{"formula": "Hf2PbCaO6", "sg": "Imm2, no. 44", "case": "+3% biaxial strain parallel to (100)", "xc": "MVS", "calculated direct band gap [eV]": 3.839}